[r2SCAN+SOC] Pt2Al3 in No. 164, platinum-site lead (PbPt), 1/18 substitution (remark: doubtful: it includes the strain energy of another functional's geometry): substitution energy = 4.74 eV
[DFT-r2SCAN] ZnAlNO in No. 26, oxygen-site arsenic (AsO), 1/8 substitution: substitution energy = 7.48 eV
[DFT-HSE06] ScPd2Cu in No. 123, copper-site zinc (ZnCu), 1/8 substitution: substitution energy = 0.18 eV
[DFT-PBEsol] LuIr3B2 in No. 191, lutetium-site scandium (ScLu), 1/6 substitution: substitution energy = 0.26 eV
[SevenNet-0 (machine-learned potential)] Ta2Nb3CN4 in P-6m2, O substituting for N (next to 3 Nb and 3 Ta), 1 in 16: substitution energy = -0.81 eV
[DFT-r2SCAN] AgCrP2S6 in No. 13, silver-site cadmium (CdAg), 1/4 substitution (remark: not the ground state; doubtful: it includes the strain energy of another functional's geometry): substitution energy = -0.48 eV
[DFT-HSE06] Ga7AsSb6 in No. 44, antimony-site tin (SnSb) (site 3 of 3), 1/12 substitution: substitution energy = 1.04 eV
[PET-OMat-S (machine-learned potential)] TaMn5Al4 in No. 123, manganese-site copper (CuMn) (site 2 of 3), 1/20 substitution: substitution energy = 0.55 eV
[DFT-r2SCAN] TiTa2Mo6 in No. 162, molybdenum-site chromium (CrMo), 1/18 substitution: substitution energy = 0.81 eV
[DFT-PBEsol] HfNi2Si2 in No. 139, nickel-site lithium (LiNi), 1/10 substitution: substitution energy = 0.98 eV
[DFT-PBEsol] Cs2MnF5 in No. 123, manganese-site zinc (ZnMn), 1/4 substitution (remark: not the ground state; doubtful: two programs disagree under PBEsol): substitution energy = 0.51 eV
[DFT-HSE06] InGa6As7 in R3, C substituting for As (site 2 of 3), 1 in 14 (remark: doubtful: it includes the strain energy of another functional's geometry): substitution energy = 3.17 eV
[DFT-PBEsol] SrCuAl2 in No. 166, strontium-site europium (EuSr), 1/8 substitution: substitution energy = -0.19 eV
[OFR2] VMo2TaS8 in Pmm2, Nb substituting for Mo (site 2 of 2), 1 in 4 (remark: doubtful: it includes the strain energy of another functional's geometry): substitution energy = -0.47 eV
[r2SCAN+rVV10] Heusler FeCo2Ge, iron-site arsenic (AsFe), 1/8 substitution: substitution energy = 1.81 eV
[DFT-r2SCAN] AlB2-type ZrB2, zirconium-site iron (FeZr), 1/8 substitution: substitution energy = 4.02 eV